[rev-vdW-DF2] monoclinic PbAs in C2/m: conventional cell volume = 730.0 Å³, number of atoms in the cell = 24, volume per atom = 30.42 Å³
[r2SCAN meta-GGA] CdMg2STe2 in C222: conventional cell volume = 324.7 Å³, number of formula units Z = 2
[r2SCAN+rVV10] monoclinic NiCu2Al2 in Cm: cell volume V (10 atoms) = 121.2 Å³
[r2SCAN+U] monoclinic Mg8V5O16 in C2/m: unit cell volume = 581.2 Å³, number of formula units Z = 2
[r2SCAN meta-GGA] hexagonal Zr5HgBi3 in P63/mcm: volume of the conventional unit cell = 413.3 Å³, number of formula units Z = 2
[PBE0] tetragonal CsHBr2 in I4/mcm: unit cell volume = 574.6 Å³, number of formula units Z = 4, volume per atom = 35.91 Å³
[AM05] rhombohedral BaSe in R3m: unit cell volume (hexagonal axes) = 427.3 Å³, number of atoms in the cell = 12, volume per atom = 35.61 Å³
[PET-OMAD-S (machine-learned potential)] hexagonal Ni4GeSn in P-6m2: volume of the conventional unit cell = 74.85 Å³, number of formula units Z = 1, volume per atom = 12.47 Å³